DFT results

Mg6GeO8 (Fm-3m), point defect V_Mg | r²SCAN with HSE06 band edges | (−/2−) defect level above the top of the valence band 2.50 eV | (−/2−) defect level below the bottom of the conduction band 3.69 eV
orthorhombic WTe2 (001)/orthorhombic AlGaN2 (010) [wurtzite (10-10)] junction | r²SCAN+rVV10 | shortest interatomic distance across the interface 3.11 angstrom | interface dipole potential -0.31 eV
AlSrNaH6 (F-43m) | r²SCANh | theoretical E_g (direct) 3.805 eV
Mn3P4O14 (P-1) | r²SCAN+U | elastic stiffness constant C24 26.6 GPa | elastic stiffness constant C25 5.9 GPa | elastic stiffness constant C26 22.8 GPa | elastic stiffness constant C34 50.3 GPa | elastic stiffness constant C35 0.0 GPa | elastic stiffness constant C36 6.3 GPa
AgScSi (Pnma) | r2SCAN | imaginary part of the interband dielectric function at 3 eV 14 | imaginary part of the interband dielectric function at 5 eV 8.1
Zn8AuY3 (R3m) | r2SCAN | imaginary part of the interband dielectric function at 3 eV 12 | imaginary part of the interband dielectric function at 5 eV 7.6
BiCa3As (Pmmn) | r²SCAN + spin-orbit coupling (remark: The undoped crystal's own electrons and holes change the coefficient by 10 μV/K or more up to 10¹⁹ per cm³ at 900 K, and the second set's often at heavier doping and lower temperature too. Those values, of which some even have their sign reversed, hang on the gap, and on giving electrons and holes the same relaxation time. r2SCAN usually makes a gap too narrow. HSE06 gives these bands a gap of 0.90 eV) | intrinsic Seebeck coefficient at 600 K -139 uV/K | intrinsic Seebeck coefficient at 900 K -161 uV/K
InSb3S6 (Cmc21), sheet, 2 layers | PET-OMat-S+D3(BJ) (machine-learned potential) | cleaving energy 0.6 J/m²
Ga2InAu4Ca (R-3m) | r2SCAN | N_3d(E_F) of Ca in states/(eV·Ca atom) 0.32 | N_5d(E_F) of Au in states/(eV·Au atom) 0.076 | N_5s(E_F) of In in states/(eV·In atom) 0.11 | N_5p(E_F) of In in states/(eV·In atom) 0.52 | N_4s(E_F) of Ga in states/(eV·Ga atom) 0.087 | N_4p(E_F) of Ga in states/(eV·Ga atom) 0.46
FeCu2SiS4 (I-42m) | r2SCAN (remark: not the ground state) | lowest zone-center optical phonon frequency (negative if imaginary) 90.49 cm⁻¹
amorphous Se0.49Sb0.34Ge0.17 | r²SCAN+rVV10 (remark: a learned potential made the glass) | dens. 5.177 g/cm3 | Young's modulus (Y) 23.138 GPa | CN_avg 2.757 | avg. bond length 2.608 angstrom | E_form -0.118 eV per atom
RhNi6Co2 (C2/m) | r²SCAN + spin-orbit coupling | total spin magnetisation (μ₀M_spin) 1.08 T